| formula | space group | case | lab value | theory | remark | result |
|---|---|---|---|---|---|---|
| CsK3Bi2O5 | Cm, No. 8 | - | - | r2SCAN shifted to the HSE06 gap | - | direct absorption edge (α = 1 μm⁻¹) 4.21 eV; theoretical energy difference ΔE (absorption onset minus band gap) 0.26 eV; direct absorption edge (α = 10 μm⁻¹) 4.29 eV; direct absorption coefficient at 589 nm 0.00 per μm; ideal solar cell efficiency for a 0.5 μm thick absorber with direct absorption only 0.0 % |
| Zr6Zn5Ga | Immm | - | - | r2SCAN meta-GGA | - | intraband plasma frequency 2.99 eV; vF,rms 3.39 ×10⁵ m/s; λ × ρ0 20.2 ×10⁻¹⁶ Ω m²; smallest principal plasma frequency 2.96 eV; largest principal value of ωp 3.03 eV; ρ0λ along the best axis 19.9 ×10⁻¹⁶ Ω m² |
| Ba2In2O5 | P4/mmm, No. 123 | - | - | r2SCAN shifted to the HSE06 gap | - | static refractive index n(0) 2.03; ion-clamped dielectric constant 4.12; n at 589 nm 2.15; zero-frequency electronic birefringence Δn(0) 0.089; refractive-index anisotropy at 589 nm 0.140; direct absorption edge (α = 1 μm⁻¹) 2.33 eV |
| Sn2WO5 | P21/c, No. 14 | - | - | r2SCAN and r2SCAN+rVV10 | - | ion-clamped dielectric constant 5.41; lattice contribution to the static dielectric constant 17.7; index of refraction (n) 2.33; n_max − n_min 0.268; electronic zero-frequency reflectivity R(0) 0.159; electronic polarisability 18.6 Å³ per formula unit |
| InO | I4/mmm, No. 139 | N atom occupying an O lattice site (NO), in the growth environment that most promotes this defect | - | r2SCAN with HSE06 band edges | further charges may be stable | charge-state +3 formation energy (EF at the VB maximum) 3.40 eV; charge-state +2 formation energy (EF at the VB maximum) 2.92 eV; charge-state +1 formation energy (EF at the VB maximum) 3.60 eV; charge-state 0 formation energy (EF at the VB maximum) 2.74 eV; charge-state -1 formation energy (EF at the VB maximum) 3.21 eV |
| fluorite-type SrCl2 | - | - | zone-centre TO phonon = 141 cm⁻¹ (fluorite, single crystal, infrared) | revTPSS | - | ωTO(Γ) 136 cm⁻¹ |
| CaRh5As2 | Immm, No. 71 | - | - | r2SCAN meta-GGA | - | ρλ product along the least favorable axis 19.5 ×10⁻¹⁶ Ω m² |
| AgCrS2 | R3m, No. 160 | - | - | r2SCAN shifted to the HSE06 gap | - | theoretical energy difference ΔE (absorption onset minus band gap) 0.53 eV; direct absorption edge (α = 10 μm⁻¹) 2.63 eV; direct absorption coefficient at 589 nm 0.00 per μm; ideal solar cell efficiency for a 0.5 μm thick absorber with direct absorption only 8.5 % |
| ZnSnAsP | Cc, No. 9 | mobile electrons | - | r2SCAN+SOC | The undoped crystal's own electrons and holes change the coefficient by 10 μV/K or more up to 10¹⁸ per cm³ at 900 K, and the second set's often at heavier doping and lower temperature too. Those values hang on the gap, and on giving electrons and holes the same relaxation time. r2SCAN usually makes a gap too narrow. HSE06 gives these bands a gap of 1.14 eV | maximum power factor per unit relaxation time (PF/τ) at room temperature 11 ×10¹⁰ W/(m K² s); maximum power factor per unit relaxation time (PF/τ) at 600 K 37 ×10¹⁰ W/(m K² s); maximum power factor per unit relaxation time (PF/τ) at 900 K 73 ×10¹⁰ W/(m K² s) |
| YPtIn2 | Cmcm | - | - | r2SCAN meta-GGA | - | Y-site Vzz 7.52 ×10²¹ V/m²; (Vxx − Vyy)/Vzz at the Y site 0.93; In-site Vzz 7.75 ×10²¹ V/m²; (Vxx − Vyy)/Vzz at the In site 0.03; abs(CQ) for In 145 MHz; highest-frequency In NQR line 24.1 MHz |
| KNaTl2Cl4 | P2/m | - | - | r2SCAN+rVV10 | - | E_above_hull 41 meV per atom; E_coh 3.18 eV atom⁻¹; calculated density 4.38 g/cm3; formation energy with SOC -1.631 eV atom⁻¹ |
| ScF3 | Pm-3m, No. 221 | - | - | r2SCAN meta-GGA | - | highest lattice vibrational frequency 672 cm⁻¹; ωLO,max at Γ 672 cm⁻¹ |